First-principles data

We ran DFT-PBE on trigonal Sn2Cu7Ag2Sb (P3m1) and found that its unit cell volume is 191.3 Å³, its number of atoms in the cell is 12 and its volume per atom is 15.94 Å³. We ran r²SCANh on 2H-copper aluminum oxide and found that its cell volume V (Z = 2) is 78.72 Å³. We ran HISS on monoclinic Bi2Y2GdLa (C2/m) and found that its conventional cell volume (12 atoms) is 366.4 Å³. When monoclinic TlSbSe2 (P21/c) is calculated with r²SCAN+rVV10, the unit cell volume (Z = 8) is 948.8 Å³. When monoclinic TiTeS (Cm) is calculated with SCAN+rVV10, the unit cell volume (18 atoms) is 433.1 Å³. We ran MACE-MPA-0 (machine-learned potential) on orthorhombic Zn4Ir8TiZrHf2 (Imm2) and found that its cell volume is 491.0 Å³ and its number of formula units Z is 2. When NbRu (R-3m) is calculated with SevenNet-0 (machine-learned potential), the cell volume (hexagonal axes, Z = 3) is 97.64 Å³. We ran DFT (r2SCAN) on cubic BiRhCa (F-43m) and found that its unit-cell volume is 294.6 Å³, its number of formula units Z is 4 and its volume per atom is 24.55 Å³. We ran DFT (r2SCAN) on wurtzite aluminum nitride (P63mc) and found that its unit cell volume (4 atoms) is 41.55 Å³ and its volume per atom is 10.39 Å³. We ran DFT-PBEsol on Cu2ZnHfS4 (P-42m) and found that its cell volume V (8 atoms) is 153.7 Å³. We ran DFT (r2SCAN) on rhombohedral Mg2P2Se6 (R-3) and found that its volume of the unit cell (hexagonal axes) is 753.9 Å³, its number of formula units Z is 3 and its volume per atom is 25.13 Å³. When rhombohedral MnPb2Te4 (R-3m) is calculated with r²SCAN+rVV10, the unit cell volume (hexagonal axes, 21 atoms) is 665.1 Å³ and the volume per atom is 31.67 Å³. When tetragonal RuZrSr2O6 (P4/mmm) is calculated with DFT-PBEsol (remark: not the ground state), the unit cell volume is 130.6 Å³ and the number of atoms in the cell is 10. We ran r²SCAN+D3(BJ) on monoclinic Ga2Mg2S5 (C2/m) and found that its cell volume (Z = 2) is 355.7 Å³ and its volume per atom is 19.76 Å³. We ran r²SCAN+D4 on tetragonal Hf5Te2 (I4/mmm) and found that its cell volume V is 342.6 Å³ and its number of formula units Z is 2. When orthorhombic TiNiO2Br2 (Pmm2) is calculated with LDA+U, the cell volume is 102.2 Å³ and the number of formula units Z is 1. When hexagonal Mo6SrTe6 (P-6) is calculated with r²SCAN+rVV10, the volume of the conventional unit cell is 340.9 Å³ and the number of atoms in the cell is 13. When trigonal Ti3Sc2N4 (P-3m1) is calculated with DFT-PBEsol, the unit cell volume is 99.08 Å³, the number of formula units Z is 1 and the volume per atom is 11.01 Å³. We ran DFT (r2SCAN) on MnP-type NiSi (Pnma) and found that its unit cell volume (8 atoms) is 95.18 Å³ and its volume per atom is 11.90 Å³. We ran DFT (LDA) on orthorhombic MgRh5 (Cmmm) and found that its unit cell volume (Z = 2) is 162.9 Å³ and its volume per atom is 13.57 Å³. When orthorhombic IrTa (Cmcm) is calculated with DFT (r2SCAN), the cell volume V (8 atoms) is 131.3 Å³ and the volume per atom is 16.41 Å³. We ran rMS-RPBEl on rhombohedral PbKSeI (R3m) and found that its cell volume (hexagonal axes, 12 atoms) is 460.2 Å³. We ran DFT-PBEsol on Pb3C2Ge (Cmc21) and found that its volume of the conventional unit cell is 523.0 Å³ and its number of atoms in the cell is 24. We ran DFT-PBEsol on hexagonal Fe3Y2Si (P63/mmc) and found that its unit-cell volume is 183.1 Å³ and its number of formula units Z is 2. When monoclinic Zr2Sc3YN6 (C2/m) is calculated with DFT (r2SCAN), the unit cell volume is 290.4 Å³, the number of formula units Z is 2 and the volume per atom is 12.10 Å³. We ran DFT (r2SCAN) on HfTiNbSn (P4mm) and found that its cell volume is 78.03 Å³ and its number of formula units Z is 1. When CdZnO2 (R3m) is calculated with DFT-PBE, the volume of the unit cell (hexagonal axes) is 175.2 Å³ and the number of formula units Z is 3. When rhombohedral LiAgCl2 (R-3m) is calculated with PET-OMat-S (machine-learned potential), the unit-cell volume (hexagonal axes, 12 atoms) is 237.2 Å³. We ran DFT (r2SCAN) on Cs2NaVO4 (P21/m) and found that its unit cell volume (16 atoms) is 310.1 Å³. We ran PET-OMat-S (machine-learned potential) on Y5AgIn4 (P4/mmm) and found that its unit-cell volume (10 atoms) is 261.5 Å³. When monoclinic Hf7AlSr16O32 (Pm) is calculated with PBE0, the cell volume (Z = 1) is 837.2 Å³. We ran DFT (LDA) on Ge4S2TeSe (Cm) and found that its conventional cell volume is 695.7 Å³ and its number of atoms in the cell is 32.